{"formula": "CaMgAuAl", "sg": "C2/m", "case": "(110) surface, 8.1 Å film", "xc": "LDA", "average DOS within approximately ±0.2 eV of the Fermi level [states/eV per atom]": 0.682}
{"formula": "WAl", "sg": "Fd-3m", "xc": "PBEsol", "average DOS within approximately ±0.2 eV of the Fermi level [states/eV per atom]": 0.244, "mean magnitude of the group velocity on the Fermi surface [10⁵ m/s]": 4.360, "ħω_p (directional average) [eV]": 3.113, "orientation-averaged ρλ product [10⁻¹⁶ Ω m²]": 27.58}
{"formula": "CoNi2InSb", "sg": "P-6m2, No. 187", "case": "(11-20) surface, 8.2 Å thin film", "xc": "SCAN+rVV10", "average DOS within approximately ±0.2 eV of the Fermi level [states/eV per atom]": 0.560, "spin polarisation near the Fermi level [%]": -8.68, "largest local spin magnetic moment μ_spin [μ_B]": 1.666}
{"formula": "LaPd6Pb", "sg": "P4/mmm", "xc": "r2SCAN", "average DOS within approximately ±0.2 eV of the Fermi level [states/eV per atom]": 0.246, "arithmetic mean of the Voigt and Reuss shear moduli [GPa]": 45.51, "VRH Young's modulus [GPa]": 122.3, "C11 [GPa]": 180.1, "C12 [GPa]": 99.47, "C13 [GPa]": 108.3}
{"formula": "ordered HgMnSe0.5Te1.5", "sg": "P3m1, No. 156", "xc": "r2SCAN", "average DOS within approximately ±0.2 eV of the Fermi level [states/eV per atom]": 0.040, "spin polarisation near the Fermi level [%]": 60.00, "largest local spin magnetic moment μ_spin [μ_B]": 4.449}
{"formula": "ZnZr3", "sg": "P63/mmc, No. 194", "xc": "LDA", "remark": "doubtful: the average over energy may be far from the value at the Fermi level itself, and can even change the other way", "average DOS within approximately ±0.2 eV of the Fermi level [states/eV per atom]": 1.137}
{"formula": "Hf2SiC", "sg": "P63/mmc", "case": "on the lattice of Hf2SiN", "xc": "PBEsol", "average DOS within approximately ±0.2 eV of the Fermi level [states/eV per atom]": 0.283}
{"formula": "ScTaB4", "sg": "P6/mmm, No. 191", "case": "fixed ScVB4 cell", "xc": "r2SCAN", "average DOS within approximately ±0.2 eV of the Fermi level [states/eV per atom]": 0.137, "ħω_p (directional average) [eV]": 4.694, "intraband plasma energy for polarisation parallel to the basal plane [eV]": 5.076, "orientation-averaged ρλ product [10⁻¹⁶ Ω m²]": 18.22, "basal-plane ρλ [10⁻¹⁶ Ω m²]": 15.21, "ρ0λ along c [10⁻¹⁶ Ω m²]": 30.17}
{"formula": "HfRhPtIn", "sg": "I-4m2", "case": "(100) surface, 4.2 Å film", "xc": "v2-sregTM", "average DOS within approximately ±0.2 eV of the Fermi level [states/eV per atom]": 0.430}
{"formula": "BaLaCuO4", "sg": "I4mm", "case": "+2% biaxial strain in the (001) plane", "xc": "AM05", "average DOS within approximately ±0.2 eV of the Fermi level [states/eV per atom]": 0.243}
{"formula": "1T-NbSe2", "sg": "P-3m1, No. 164", "case": "shear strain of +3.6% between the [11-20] and [0001] directions", "xc": "r²SCAN+D3(BJ)", "average DOS within approximately ±0.2 eV of the Fermi level [states/eV per atom]": 0.599, "mean magnitude of the group velocity on the Fermi surface [10⁵ m/s]": 4.554, "energy relative to the unstrained structure [meV per atom]": 1.613, "τ [GPa]": 0.616}
{"formula": "BaIr2B2", "sg": "I4/mmm, No. 139", "xc": "OFR2", "average DOS within approximately ±0.2 eV of the Fermi level [states/eV per atom]": 0.249}
{"formula": "Hf5C4O", "sg": "R-3m", "case": "-1% uniaxial strain along [11-20]", "xc": "r2SCAN", "average DOS within approximately ±0.2 eV of the Fermi level [states/eV per atom]": 0.265, "energy relative to the unstrained structure [meV per atom]": 1.694, "uniaxial normal stress (compression negative) [GPa]": -4.362}
{"formula": "Sr3AgIn", "sg": "Cmcm, No. 63", "xc": "GAM", "average DOS within approximately ±0.2 eV of the Fermi level [states/eV per atom]": 0.928}
{"formula": "Ag8Sn", "sg": "I4/mmm", "case": "(001) surface, 8.1 Å film", "xc": "PBEsol", "remark": "doubtful", "average DOS within approximately ±0.2 eV of the Fermi level [states/eV per atom]": 0.219}
{"formula": "ZrMnGe2", "sg": "P4/nmm, No. 129", "xc": "PBEsol", "average DOS within approximately ±0.2 eV of the Fermi level [states/eV per atom]": 0.442, "spin polarisation near the Fermi level [%]": 2.48, "arithmetic mean of the Voigt and Reuss shear moduli [GPa]": 85.44, "VRH Young's modulus [GPa]": 211.8, "C11 [GPa]": 218.6, "C12 [GPa]": 118.2}